Calculated properties

Crystal, Symmetry, Case, Method, Remark, Result
Dy2O3, "P-3m1, No. 164", -, r²SCAN, -, linear strain along a (%) per 1% increase in volume 0.22; percent expansion of the c axis for 1% volume expansion 0.56
KAg2GeF8, "P-1, No. 2", -, r²SCAN, -, energy above the ground-state hull 65 meV/atom; atomisation energy per atom 3.62 eV atom⁻¹; ρ 4.54 g/cm3
YAg2BiSe4, P2/m, -, r²SCAN, -, energy above the ground-state hull 25 meV/atom; atomisation energy per atom 3.63 eV atom⁻¹; ρ 7.02 g/cm3; energy of formation including the spin-orbit interaction -0.817 eV atom⁻¹
BN, F-43m, C on B's site next to Si on B's site, HSE06, -, "association energy (C_B• + Si_B• -> (C_B–Si_B)••, isolated defects minus complex) -0.82 eV; association energy (C_B′ + Si_B• -> (C_B–Si_B)×, isolated defects minus complex) 1.95 eV"
NdIr2Ge2, "P4/nmm, No. 129", -, r²SCAN, -, E_form -0.9 eV atom⁻¹
SrPt2GaGe, P4/nmm, -, r²SCAN, -, Pt–Ge nearest-neighbor distance 2.53 Å; Pt–Ga nearest-neighbor distance 2.54 Å; Sr–Pt nearest-neighbor distance 3.34 Å
Y2RuRh, P4/mmm, -, r²SCAN, -, mean Y Bader volume 14.4 Å^3; mean Ru Bader volume 25.1 Å^3; mean Rh Bader volume 24.8 Å^3
BiCuW2O8, "P-1, No. 2", "europium-on-bismuth substitution, growth conditions giving the lowest defect formation energy", r2SCAN with HSE06 band edges, "further charges may be stable; Its formation energy is below zero at every Fermi level, so either the crystal takes up this defect in bulk, or a competing phase that would limit it isn't listed", "defect formation energy ΔHD,q (q = 0, EF = EV) -0.34 eV; defect formation energy ΔHD,q (q = -1, EF = EV) 0.87 eV"
H4CrO2Cl2, C2/m, -, PBEsol, not the ground state, cell parameter a 7.746 Å; lattice constant b 8.318 Å; unit cell dimension c 3.827 Å
ZnIn2Se4(100) (I-4) with a BiOBr(001) (P4/nmm) overlayer, -, -, r2SCAN+rVV10 with HSE06 band edges, -, valence band step from the substrate to the film -0.80 eV
orthorhombic perovskite LaCrO3, -, -, r2SCAN+U shifted to the HSE06 gap, -, refractive index na at 589 nm 2.21; index of refraction along b at a wavelength of 589 nm 2.21; c-axis refractive index at 589 nm 2.23
Ni2GeO4, "Fd-3m, No. 227", temp. 300 K, r2SCAN+U, -, frequency at which the normalised accumulated lattice thermal conductivity reaches 50% 76 1/cm; frequency at which the normalised accumulated lattice thermal conductivity reaches 90% 181 1/cm
LiPb2BiSe4, "P2/m, No. 10", -, r2SCAN+rVV10, -, electron DOS mass mde 0.14 mₑ; CB effective density of states at 300 K 1.4e+18 cm^-3; spacing of the two lowest CBs 0.54 eV; hole mass 0.58 mₑ; mdh* 1.3 mₑ; hole effective density of states (Nv) at 300 K 3.9e+19 cm^-3
CHCl3, P63, at 3 GPa, DD-r2SCANH, -, calculated Eg 8.4 eV
W2TiS6, "P-6m2, No. 187", -, r2SCAN+rVV10, -, cell parameter a 3.216 Å; unit cell dimension c 19.12 Å; ρ 5.892 g/cm3; average nearest-neighbor distance 2.412 Å
Ba6Y2Co4O15, "P2/c, No. 13", -, r2SCAN+U, -, modulus of elasticity in shear 44.7 GPa; Young modulus 115 GPa; Poisson's coefficient ν 0.29; ρ 5.62 g/cm3; bulk modulus (K) 91.7 GPa; universal anisotropy 0.08
TiPtCu4, "F-43m, No. 216", -, PBEsol, -, frequency of the lowest Γ-point optical mode (negative values denote imaginary frequencies) 78.54 1/cm; EPC constant λ 0.132; electron mean free path (EMFP) at 300 K 13.03 nm
SrCaAsI, "R3m, No. 160", -, r2SCAN+rVV10, -, cell volume per atom 33 Å³/atom
amorphous SiO2/largely crystalline HfO2 with an oxide layer of 75% Dy and 25% Gd, -, -, r²SCAN, a learned potential made the glass, threshold-voltage change (ΔVTH) -0.451 V; added thickness 2.540 Å; energy per cation with respect to the bulk crystalline oxide -0.101 eV
LiCuZnIn2Te5, "P1, No. 1", -, r2SCAN+rVV10, -, modulus of elasticity in shear 17 GPa; Young modulus 46 GPa
Pbcn CaB2O4(001) on C2/m SrBi2O4(100), -, -, r2SCAN+rVV10, -, W_sep 0.30 J m⁻²; shortest distance across the interface 2.70 Å; interface dipole potential step ΔV 0.69 eV
"Se-Sn glass (15 at.% Sn, balance Se)", -, -, r2SCAN+rVV10, a learned potential made the glass, mass density 4.49 g/cm3
FeCoSi2, "P4/mmm, No. 123", -, mBEEF, -, D(E) averaged from about 0.2 eV below to about 0.2 eV above EF 0.340 states/eV per atom; ⟨vF⟩ 4.043 10⁵ m/s; spin polarization around the Fermi energy 68.81 %; maximum spin magnetic moment on a single atom 0.638 Bohr magnetons
W7MoSe16, "P-6m2, No. 187", molybdenum vacancy defect, HSE06, -, (0/−1) thermodynamic transition level above the valence band edge 0.52 eV; (0/−1) thermodynamic transition level below the conduction band edge 0.96 eV; (−1/−2) thermodynamic transition level above the valence band edge 1.13 eV
CaZn3O4, Amm2, -, HSE06, -, high-frequency dielectric constant 3.73; RI 1.93; double refraction 0.051; sub-bandgap reflectance 0.101; electronic polarizability 11.4 Å³ per formula unit
CoAl3O6, "R3, No. 146", -, HSE06, -, "largest principal value of the lattice thermal conductivity tensor at 300 K (HSE06, phonon BTE) 38.12 W m⁻¹ K⁻¹"
GeSb2Se4, -, sheet, TASK, doubtful, E_vac − E_VBM 4.7 eV
Sr2PtAs2, "C2/m, No. 12", -, r2SCAN+rVV10, -, C11 104 GPa; C12 35.3 GPa; C13 43.5 GPa; C22 119 GPa; C23 41.5 GPa; C33 92.9 GPa
MgRh2SnO6, R3, -, r²SCAN, -, modulus of elasticity in shear 90.5 GPa; Young modulus 237 GPa; Poisson's coefficient ν 0.31; ρ 6.78 g/cm3; bulk modulus (K) 203 GPa; universal anisotropy 0.46
GaPO4(0001) (P3_121)/CaMg2Sb2(0001) (P-3m1) stack, -, -, r2SCAN+rVV10, -, W_sep 2.30 J m⁻²; shortest distance across the interface 1.94 Å; interface dipole potential step ΔV 1.82 eV
TaCrB2, Amm2, spin-orbit: if heavy, "the Boltzmann equation for a metal (on r2SCAN's electron-phonon coupling, with PBEsol's spin-orbit correction)", -, "ρph(300 K) 28.70 uOhm cm; ρph(300 K) along the best-conducting direction (r2SCAN, SOC-corrected where applicable) 23.62 uOhm cm; resistivity along the most resistive direction divided by that along the least resistive (r²SCAN, any spin-orbit correction included) 1.77; electron λ_mfp (300 K, r2SCAN, any SOC correction applied) 3.8 nm; τ_Drude (300 K, r2SCAN, SOC-corrected where applicable) 7.3 fs; r2SCAN square-wire resistivity ρ (w = 8 nm, T = 300 K, any SOC correction included) 33.0 uOhm cm"
AlSb(110) (F-43m) with a TlInTe2(211) (I4/mcm) overlayer, -, -, r2SCAN+rVV10 with HSE06 band edges, -, valence band step from the substrate to the film -0.07 eV; conduction band step from the substrate to the film -0.71 eV